DFT results

| compound | space group | functional | result |
|---|---|---|---|
| Tl2Na2TiTe4 | No. 21 | r2SCAN meta-GGA | hole mass (harmonic mean over directions) 1.170 m_e |
| CoSn2O5 | Cmcm | r²SCAN+U | rms displacement at 298 K (O, a) 0.105 Å; rms displacement at 298 K (O, b) 0.076 Å; rms displacement at 298 K (O, c) 0.078 Å |
| Ba3Ca2Mg3 | Immm | r2SCAN meta-GGA | formation energy -0.03 eV per atom |
| CuTa2F12 | No. 2 | r²SCAN+rVV10 | distance to the next valence band of its spin 0.93 eV; distance to the valence top of the other spin 0.85 eV |